Boltzmann equation in r²SCAN run on Al₂SnO₅ (P1̄) finished: fraction of the phonon thermal conductivity carried by interband tunneling at 300 K (r2SCAN BTE) = 5.32 %, mean relative phonon linewidth at 300 K (BTE, r2SCAN) = 1.20 %, average κL at 300 K (BTE, r2SCAN) = 10.14 W/m-K, r2SCAN orientationally averaged lattice thermal conductivity κ_lat for 20 nm grains at 300 K = 3.17 W/m-K
Boltzmann equation in r²SCAN run on ZnSb₂O₆ (P4₂/mnm) finished: fraction of the phonon thermal conductivity carried by interband tunneling at 300 K (r2SCAN BTE) = 1.86 %, highest-to-lowest directional ratio of lattice thermal conductivity κl at 300 K obtained by solving the BTE with r2SCAN force constants = 1.05, lattice thermal conductivity along the least conductive direction at 300 K (BTE, r2SCAN) = 19.05 W/m-K, mean relative phonon linewidth at 300 K (BTE, r2SCAN) = 1.05 %, average κL at 300 K (BTE, r2SCAN) = 19.38 W/m-K
Boltzmann equation in r²SCAN run on Na₃Li₃As₂ (P2₁/m) finished: fraction of the phonon thermal conductivity carried by interband tunneling at 300 K (r2SCAN BTE) = 22.00 %, highest-to-lowest directional ratio of lattice thermal conductivity κl at 300 K obtained by solving the BTE with r2SCAN force constants = 1.46, lattice thermal conductivity along the least conductive direction at 300 K (BTE, r2SCAN) = 1.16 W/m-K, mean relative phonon linewidth at 300 K (BTE, r2SCAN) = 4.40 %, average κL (r2SCAN, 300 K) = 1.4 W/m-K
Boltzmann equation in r²SCAN run on KSmS₂ (R3̄m) finished: fraction of the phonon thermal conductivity carried by interband tunneling at 300 K (r2SCAN BTE) = 1.90 %, highest-to-lowest directional ratio of lattice thermal conductivity κl at 300 K obtained by solving the BTE with r2SCAN force constants = 2.18, lattice thermal conductivity along the least conductive direction at 300 K (BTE, r2SCAN) = 2.28 W/m-K, mean relative phonon linewidth at 300 K (BTE, r2SCAN) = 1.74 %, average κL at 300 K (BTE, r2SCAN) = 4.07 W/m-K, r2SCAN orientationally averaged lattice thermal conductivity κ_lat for 20 nm grains at 300 K = 1.9 W/m-K
Boltzmann equation in r²SCAN+rVV10 run on BiIn₂GaS₆ (P2₁/m) finished: fraction of the phonon thermal conductivity carried by interband tunneling at 300 K (r2SCAN BTE) = 9.47 %, highest-to-lowest directional ratio of lattice thermal conductivity κl at 300 K obtained by solving the BTE with r2SCAN force constants = 2.73, lattice thermal conductivity along the least conductive direction at 300 K (BTE, r2SCAN) = 1.31 W/m-K, mean relative phonon linewidth at 300 K (BTE, r2SCAN) = 2.56 %, average κL at 300 K (BTE, r2SCAN) = 2.11 W/m-K
Boltzmann equation in r²SCAN run on 9R perovskite BaSiO₃ finished: fraction of the phonon thermal conductivity carried by interband tunneling at 300 K (r2SCAN BTE) = 15.28 %, highest-to-lowest directional ratio of lattice thermal conductivity κl at 300 K obtained by solving the BTE with r2SCAN force constants = 1.74, lattice thermal conductivity along the least conductive direction at 300 K (r2SCAN) = 3.30 W/m-K, mean relative phonon linewidth at 300 K (BTE, r2SCAN) = 5.42 %, average κL at 300 K (BTE, r2SCAN) = 4.16 W/m-K
Boltzmann equation in r²SCAN run on MgBeSi₂P₄ (I4̄) finished: fraction of the phonon thermal conductivity carried by interband tunneling at 300 K (r2SCAN BTE) = 0.25 %, highest-to-lowest directional ratio of lattice thermal conductivity κl at 300 K obtained by solving the BTE with r2SCAN force constants = 1.03, lattice thermal conductivity along the least conductive direction at 300 K (BTE, r2SCAN) = 35.90 W/m-K, mean relative phonon linewidth at 300 K (BTE, r2SCAN) = 0.41 %, average κL (r2SCAN, 300 K) = 36.26 W/m-K
Boltzmann equation in r²SCAN run on Ti₄InAlN₂ (P3̄m1) finished: fraction of the phonon thermal conductivity carried by interband tunneling at 300 K (r2SCAN BTE) = 0.74 %, mode-averaged phonon linewidth normalized by frequency at 300 K with the r2SCAN meta-GGA = 0.6 %